Simulation summary

Formula  Space group  Method  Result
Fe₂PtPdNi₄  Pmmm, #47  EAM (force field)  unit cell volume 95.24 Å³; number of atoms in the cell 8
ZrAuAl  F4̄3m, #216  DFT (r2SCAN)  unit cell volume (Z = 4) 248.8 Å³
YAuGe  P6₃mc, #186  DFT (r2SCAN)  unit cell volume 125.6 Å³; number of formula units Z 2
PdRu  P4/mmm, #123  DFT (PBEsol)  unit cell volume (Z = 1) 27.81 Å³
TiSn3S8  P2/m  DFT-LDA  unit cell volume (12 atoms) 245.7 Å³
Fe3CoPt2  C2/m  EAM (force field)  unit cell volume (12 atoms) 146.3 Å³
Ca₄Ta₂O₉  P6₃/m, #176  DFT (PBEsol)  unit cell volume 411.1 Å³; number of formula units Z 2
Ti2CoNiGe2  Pmc21  PET-OMat-S (machine-learned potential)  unit cell volume (12 atoms) 167.2 Å³; volume per atom 13.93 Å³
Cr₄Ga  I4/m, #87  hybrid DFT (HSE06)  unit cell volume (10 atoms) 116.5 Å³; volume per atom 11.65 Å³
CsK₂VBr₈  P2/m, #10  r2SCAN+rVV10  unit cell volume (Z = 1) 371.8 Å³
H₄MnSOCl₂  C2, #5  r2SCAN+D3(BJ)  unit cell volume 263.6 Å³; number of formula units Z 2
potassium peroxide  P6̄2m, #189  PET-OMat-S (machine-learned potential)  unit cell volume 226.5 Å³; number of atoms in the cell 12
Chinese purple (BaCuSi₂O₆)  I4₁/acd, #142  DFT (r2SCAN)  unit cell volume (160 atoms) 2242 Å³
In₂Ge₂S₇  C2/m, #12  vdW-DF-cx  unit cell volume 544.9 Å³; number of atoms in the cell 22; volume per atom 24.77 Å³
tellurium tetraiodide  P1̄, #2  r2SCAN+rVV10  unit cell volume (Z = 4) 831.0 Å³
cubic perovskite potassium niobium oxide  -  LAK  unit cell volume (Z = 1) 66.66 Å³; volume per atom 13.33 Å³
CV2  P-3m1  GFN1-xTB (tight binding)  unit cell volume (3 atoms) 32.28 Å³; volume per atom 10.76 Å³
beta-PbO2  P42/mnm  HSE06+D3  unit cell volume 81.36 Å³; number of atoms in the cell 6; volume per atom 13.56 Å³
Al3GaO6  R3  DFT (PBE)  unit cell volume (hexagonal axes) 272.3 Å³; number of atoms in the cell 30; volume per atom 9.076 Å³
CoAlSi  P2₁/m, #11  DFT (PBEsol)  unit cell volume (6 atoms) 80.07 Å³
Cd2SnO4  Pbam  hybrid DFT (HSE06)  unit cell volume (14 atoms) 177.3 Å³
CaLa₂Ir  R3̄m, #166  DFT (PBEsol)  unit cell volume (hexagonal axes, Z = 3) 429.9 Å³
Ga₂AlInO₆  R3, #146  PET-MAD-S 1.6 (machine-learned potential)  unit cell volume (hexagonal axes, 30 atoms) 300.5 Å³
Co3O2(TeO3)  P-1  r2SCAN+U+rVV10  unit cell volume 838.8 Å³; number of formula units Z 8; volume per atom 11.65 Å³